{"compound": "PtNi6Sb", "space_group": "P-6m2", "method": "DFT (r2SCAN)", "largest local moment [Bohr magnetons]": 0.56, "saturation magnetization [T]": 0.38, "absolute spin polarisation at the Fermi level [%]": 66, "min(E_non-FM) − EFM [meV per magnetic atom]": 9}
{"compound": "NbTiN2", "space_group": "P-6m2", "method": "AM05", "volume per atom [Å^3/atom]": 10.1}
{"compound": "CsSnBr3", "space_group": "Cmc21", "method": "the Bethe-Salpeter equation (on r2SCAN's bands)", "S1 exciton binding energy (BSE) [eV]": 0.820, "energy of the first bright exciton relative to the lowest singlet exciton [meV]": 117, "total oscillator strength f_tot of the first bright exciton [per nm³]": 0.45, "ΔEST [meV]": 621.0}
{"compound": "BP (boron phosphide)", "space_group": "P63/mmc", "system": "free-standing 2D crystal, 2-layer slab", "method": "DFT-LDA", "cleavage energy [J/m²]": 0.18}